Calculated properties

Q: What does r2SCAN+rVV10 give for Fr2IBr (R-3m)?
A: The average atomic basin volume of francium from Bader analysis is 47.1 Å3, the average atomic basin volume of iodine from Bader analysis is 63.1 Å3 and the average atomic basin volume of bromine from Bader analysis is 49.1 Å3.

Q: What does r2SCAN give for Ga$_2$GeO$_4$ (Ama2)?
A: The average atomic basin volume of gallium from Bader analysis is 9.1 Å3, the average atomic basin volume of germanium from Bader analysis is 20.7 Å3 and the average atomic basin volume of oxygen from Bader analysis is 15.9 Å3.

Q: What does r2SCAN give for Ag$_2$BeSnS$_4$ (I$\bar{4}$)?
A: The average atomic basin volume of silver from Bader analysis is 21.6 Å3, the average atomic basin volume of beryllium from Bader analysis is 2.0 Å3, the average atomic basin volume of tin from Bader analysis is 18.2 Å3 and the average atomic basin volume of sulfur from Bader analysis is 26.6 Å3.

Q: What does r2SCAN+U give for Ag2CuF4 (Cmmm)?
A: The average atomic basin volume of silver from Bader analysis is 17.4 Å3, the average atomic basin volume of copper from Bader analysis is 10.5 Å3 and the average atomic basin volume of fluorine from Bader analysis is 11.8 Å3.

Q: What does r2SCAN give for Ir$_5$In$_6$ (Immm)?
A: The average atomic basin volume of iridium from Bader analysis is 20.8 Å3 and the average atomic basin volume of indium from Bader analysis is 15.4 Å3.

Task: estimate the r2SCAN+U result for Ra2CrF6 (Cmce).
Answer: average atomic basin volume of radium from Bader analysis 26.9 Å3, average atomic basin volume of chromium from Bader analysis 10.5 Å3 and average atomic basin volume of fluorine from Bader analysis 14.4 Å3

Task: estimate the r2SCAN result for Ca2Ag5Al5 (Pmmm).
Answer: average atomic basin volume of calcium from Bader analysis 14.5 Å3, average atomic basin volume of silver from Bader analysis 24.1 Å3 and average atomic basin volume of aluminum from Bader analysis 16.6 Å3

Task: estimate the r2SCAN result for Ca$_2$Ir$_2$GaAl (Ibam).
Answer: average atomic basin volume of calcium from Bader analysis 14.5 Å3, average atomic basin volume of iridium from Bader analysis 36.1 Å3, average atomic basin volume of gallium from Bader analysis 14.0 Å3 and average atomic basin volume of aluminum from Bader analysis 6.5 Å3

Task: estimate the r2SCAN result for CuGaSe$_2$ (P3m1).
Answer: average atomic basin volume of copper from Bader analysis 14.9 Å3, average atomic basin volume of gallium from Bader analysis 15.8 Å3 and average atomic basin volume of selenium from Bader analysis 28.9 Å3

Task: estimate the r2SCAN+rVV10 result for Rb6CrP4 (P63mc).
Answer: average atomic basin volume of rubidium from Bader analysis 30.0 Å3, average atomic basin volume of chromium from Bader analysis 11.8 Å3 and average atomic basin volume of phosphorus from Bader analysis 40.9 Å3

Task: estimate the r2SCAN result for Sc$_4$Pd$_9$Al$_{24}$ (P$\bar{1}$).
Answer: average atomic basin volume of scandium from Bader analysis 12.2 Å3, average atomic basin volume of palladium from Bader analysis 33.7 Å3 and average atomic basin volume of aluminum from Bader analysis 10.6 Å3

Task: estimate the r2SCAN result for LaAgAl$_6$ (P4/mmm).
Answer: average atomic basin volume of lanthanum from Bader analysis 24.0 Å3, average atomic basin volume of silver from Bader analysis 29.7 Å3 and average atomic basin volume of aluminum from Bader analysis 17.6 Å3